Calculated properties

NbB2(10-11) (P6/mmm)/Ga2O3(0001) (R-3c) interface by r2SCAN+rVV10 with HSE06 band edges (remark: this method failed a lab check: a barrier's change between two metals on one substrate) => electron barrier 1.55 eV, hole barrier 3.09 eV
AgK2CsO2 (space group #139) by r2SCAN+rVV10 => electrons per atom (filled shells, O 2p) 5.2, band centre from the valence band top (filled shells, O 2p) -1.32 eV
GaTaTiC (space group #164), with the lattice vectors of HfTaGaC by LDA => calculated band gap 0.00 eV
Sc2N (space group #164), NSP calculation by r2SCAN+rVV10 => formation energy -1.43 eV per atom
In4AsN3 (space group #221) by r2SCAN (remark: doubtful: the cell and its end members may not have kept one structure) => energy of mixing from InN and InAs in the Fm-3m structure 423.4 meV/atom
CsLaMo2O8 (space group P-3m1) by r2SCAN => mean Bader basin volume (Cs) 37.2 Å³, mean Bader basin volume (La) 19.8 Å³, mean Bader basin volume (Mo) 11.7 Å³, mean Bader basin volume (O) 20.5 Å³
GaNi2La2 (space group #15), (010) surface plane, 11.0 Å thin film by vdW-DF-C09 (remark: doubtful: it includes the strain energy of another functional's geometry) => surface energy 1.58 J/m²
Y8GaTe4S3 (space group R-3m) by r2SCAN+rVV10 => bulk modulus 75 GPa